Calculations on CdH$_{12}$TeO$_{9}$ in R3 (keeping the MgH$_{12}$TeO$_{9}$ lattice) with MACE-MPA-0 (machine-learned potential) yield a stiffness matrix element C44 of 8.16 GPa, a ν (Hill average) of 0.350, a longitudinal acoustic velocity (polycrystalline average) of 4.454 km s⁻¹, a shear sound speed (polycrystalline) of 2.142 km s⁻¹ and a θ$_{D}$ from elastic constants of 341.7 K.